Computed values

rhombohedral Ag3NO3Se [#161] ([1-100] axis strained uniaxially by +1%) was studied in r2SCAN, where its conduction-band effective mass equals 0.47 m0.

monoclinic MgIn2Se2Te2 [#5] was studied in mBJ, where its conduction-band effective mass equals 0.25 m0.

Within PBEsol, monoclinic B4SbAsP2 [#6] ((2+2) SL) (remark: doubtful: the gap is so narrow that the bands may be inverted) is found to have a conduction-band effective mass of 0.31 m0.

tetragonal ordered Cs0.5K1.5Te [#115] was studied in LDA, where its conduction-band effective mass equals 0.29 m0.

tetragonal ordered Mg0.8Zn0.2S [#87] was studied in r2SCAN, where its conduction-band effective mass equals 0.43 m0.

NaSrYBr6 [P-31c] was studied in r2SCAN+rVV10, where its conduction-band effective mass equals 2.30 m0.

monoclinic barium yttrium gallium sulfide BaYGaS4 [#11] was studied in r2SCAN+rVV10, where its conduction-band effective mass equals 0.65 m0.

monoclinic rubidium copper gold oxide Rb4Cu3AuO8 [#8] was studied in r2SCAN, where its conduction-band effective mass equals 1.61 m0.

Within PBEsol, SrCa2P2 [P-3m1] is found to have a conduction-band effective mass of 0.70 m0.

Within r2SCAN+rVV10, monoclinic H10B2N2 [#7] is found to have a conduction-band effective mass of 1.40 m0.

Within TASK, Ba2AsI [R3m] is found to have a conduction-band effective mass of 0.58 m0.

CrVO4-type FePO4 was studied in r2SCAN+U, where its conduction-band effective mass equals 11.00 m0.

monoclinic Sr2SiH8 [#12] was studied in r2SCAN, where its conduction-band effective mass equals 0.60 m0.

Li3SrCuN2 [I41md] was studied in r2SCAN, where its conduction-band effective mass equals 0.36 m0.

Within r2SCAN+U, trigonal thallium iron protactinium oxide Tl3Fe2PaO6 [#164] is found to have a conduction-band effective mass of 1.10 m0.

orthorhombic samarium yttrium vanadium oxide SmY3V4O16 [#21] was studied in r2SCAN, where its conduction-band effective mass equals 1.20 m0.